Computed values

r²SCAN+rVV10 run on RbCeTe2 (R-3m) finished: electron mass (in the ab plane) = 12 m_e
r²SCAN+U shifted to the HSE06 gap run on tetragonal GaMoO4 (I4_1md, no. 109) finished: refractive index at long wavelengths = 2.42, electronic permittivity = 5.86, refractive index at 589 nm = 2.60, birefringence at long wavelengths = 0.041, birefringence at 589 nm = 0.083, onset of direct absorption at 1 per μm = 2.48 eV
hybrid DFT (HSE06) run on rhombohedral CsRb2Ag3As2 (R-3m, no. 166) finished: formation energy = -0.4 eV per atom
DFT (r2SCAN) run on triclinic ZnNbF6 (P-1, no. 2) finished: calculated band gap = 0.6 eV
r²SCAN+rVV10 run on rhombohedral Cu4HfTe4 (R3m, no. 160), (02-21) face finished: surface energy = 0.6 J/m²
DFT (r2SCAN) run on fluorite calcium fluoride finished: lattice constant a = 5.451 Å, density = 3.202 g/cm³, mean distance to the nearest neighbour = 2.360 Å, mean distance from Ca to its 8 nearest neighbours = 2.360 Å [measured: a = 5.463 Å, density = 3.18 g/cm³ (cubic, 293 K)]
GLLB-SC run on tetragonal zirconia (P4_2/nmc, no. 137) finished: calculated band gap = 7.2 eV [measured: band gap = 5.8 eV (tetragonal)]
r²SCAN+rVV10 shifted to the HSE06 gap run on orthorhombic Rb2MnSiS4 (Fddd, no. 70) finished: refractive index at 589 nm (along a) = 2.05, refractive index at 589 nm (along b) = 1.93, refractive index at 589 nm (along c) = 1.92
r²SCAN with HSE06 band edges run on aluminum nitride, Au substitutional on Al, under the most favorable growth conditions for the defect finished: formation energy with Fermi level at valence band top (charge -3) = 18.00 eV, formation energy with Fermi level at valence band top (charge -4) = 23.80 eV
DFT (r2SCAN) run on tetragonal Sr2CoO2Cl2 (I4/mmm, no. 139) finished: Neel temperature = 170 K, mean field temperature = 371 K, Curie Weiss temperature = -315 K, magnon bandwidth = 72 meV, fastest magnon speed = 31 km/s, slowest magnon speed = 0.40 km/s
hybrid DFT (HSE06) run on LaCuO2 (P63/mmc), (10-11) surface, ending in half a plane of La over O, from the bulk band edges finished: surface ionization energy = 4.1 eV
HSE06, with r²SCAN's spin-orbit correction run on InGeAsS (P63mc), wavelength: 580, thickness: 500, diameter: 5, bias: 0, gap: HSE06, bands: semilocal finished: calculated band gap in the photodiode = 1.20 eV
DFT (r2SCAN) run on hexagonal CaZrCu4Al2 (P-6m2, no. 187) finished: unscreened plasma energy of free electrons = 3.74 eV, least unscreened plasma energy over polarisations = 2.10 eV, lowest plasmon = 13.70 eV, sunlight absorbed by an opaque piece = 46 %, daylight through a 10 nm film = 26 %, width of hyperbolic range = 0.09 eV
r²SCAN+U and HSE06 run on cubic WP2O7 (Pa-3, no. 205) (remark: has imaginary modes) finished: electronic permittivity = 2.98, refractive index = 1.73, birefringence = 0.000, reflectance below the gap = 0.071, electronic polarisability = 13.5 Å³ per formula unit, highest polar longitudinal frequency = 1295 cm-1
r²SCAN+rVV10 run on Se0.4Te0.35Ge0.15P0.1 glass (remark: a learned potential made the glass) finished: static dielectric constant = 17.6
r²SCAN+rVV10 run on monoclinic C20H12Cl2HgN2 (P2/c, no. 13) finished: electron mass (at 13° from [10−1]) = 4.9 m_e, electron mass (along b) = 14 m_e, electron mass (along [101]) = 33 m_e
DFT (r2SCAN) run on silicon, Se on a lattice site finished: transition level above valence band (+2/+1) = 0.22 eV, transition level above valence band (+1/0) = 0.58 eV [measured: Si (Fd-3m): defect level below the conduction band = 307 meV (for Se, double donor, neutral state D0 (0/+), substitutional), defect level below the conduction band = 306.7 meV (for Se, donor, optical ionisation energy)]
DFT (r2SCAN) run on anti-Ruddlesden–Popper Ba4As2O (I4/mmm) finished: density = 5.14 g/cm³, energy above competing phases = -18 meV/atom, cohesive energy = 4.16 eV/atom
r²SCAN+rVV10 run on cubic aluminum(111)/rhombohedral boron suboxide (0001) interface, fit 2 (remark: this method failed a lab check: work of separation) finished: work of separation = 2.49 J/m²
r²SCAN+U run on double perovskite Ca2FeOsO6 (P2_1/c, no. 14) finished: rms displacement along one axis at 298 K (Ca) = 0.081 Å, rms displacement along one axis at 298 K (Fe) = 0.066 Å, rms displacement along one axis at 298 K (Os) = 0.051 Å, rms displacement along one axis at 298 K (O) = 0.079 Å
hybrid DFT (HSE06) run on orthorhombic WMoS4 (Amm2, no. 38), Ni substitutional on W finished: transition level above valence band (+1/0) = 0.01 eV, transition level below conduction band (+1/0) = 1.52 eV, transition level above valence band (0/-1) = 0.57 eV, transition level below conduction band (0/-1) = 0.96 eV, transition level above valence band (-1/-2) = 1.11 eV
r²SCAN+rVV10 run on orthorhombic Y2NpO6 (Immm, no. 71) (remark: the magnetic order is undecided) finished: net magnetic moment = 0.1 μB per atom
DFT (r2SCAN) run on MgMnRuGa (F-43m) finished: mean Bader basin volume (Mg) = 5.1 Å³, mean Bader basin volume (Mn) = 14.4 Å³, mean Bader basin volume (Ru) = 23.0 Å³, mean Bader basin volume (Ga) = 15.2 Å³
DFT (r2SCAN) run on monoclinic ScPt2Ga2 (P2_1/m, no. 11) finished: electrons per atom (filled shells, Sc 3d) = 1.7, band centre from the Fermi level (filled shells, Sc 3d) = -2.62 eV, electrons per atom (filled shells, Pt 5d) = 9.0, band centre from the Fermi level (filled shells, Pt 5d) = -3.80 eV, electrons per atom (filled shells, Ga 4s) = 1.2, band centre from the Fermi level (filled shells, Ga 4s) = -7.07 eV